Crystal, Symmetry, Method, Reflectivity at 450 nm [%], Reflectivity at 550 nm [%], Reflectivity at 633 nm [%], Reflectivity at 650 nm [%]
cubic Laves phase GdFe2, -, r²SCAN, 50, 58, 57, 56
Sc5Au4In, P4/mmm, r²SCAN, 38, 38, 44, 45
CaRuIn4, Pmma, r²SCAN, 55, 57, 55, 56
SrLaNi2P2, P-3m1, r²SCAN, 30, 46, 50, 49
La2RuC4, Ibam, r²SCAN, 38, 43, 41, 41
Hf2Cu3Ga, Fmmm, r²SCAN, 43, 53, 56, 57
BaMgGaGe2, I-4m2, r²SCAN, 59, 53, 46, 45
NbPdAu, Pnma, r²SCAN, 49, 53, 59, 60
Sr3Pd2P4, C2/m, r²SCAN, 37, 35, 35, 35
Ba2AuGa3Al4, P-4m2, r²SCAN, 58, 58, 57, 56
BaAlAs2, Immm, r2SCAN+rVV10, 27, 26, 32, 34
Sr2Cu4Ga3Sn, P-4m2, r²SCAN, 60, 67, 72, 73
SrRh4Sn6, I-42m, r²SCAN, 54, 52, 52, 51
SrMg2Cu, Cmcm, r²SCAN, 73, 64, 54, 54
Ti2FeB2, Cmmm, r²SCAN, 50, 49, 52, 52
ordered W0.5Mo0.5Be2, P-3m1, r²SCAN, 55, 57, 60, 60
CuTa4Te4Se4, F-43m, r²SCAN, 32, 27, 30, 31
La3Pt8Ge3, C2/m, r²SCAN, 46, 48, 52, 52
CaMgCu, Cmcm, r²SCAN, 71, 75, 77, 77
Pd7BiP2, I4/mmm, r²SCAN, 47, 51, 55, 56
Ta4C3N, Pm-3m, r²SCAN, 49, 79, 85, 85
YSe, P63/mmc, r²SCAN, 40, 60, 65, 64
BaScSb, P4/nmm, r2SCAN+rVV10, 33, 26, 28, 28
La2AgIn7, P4mm, r²SCAN, 62, 63, 62, 62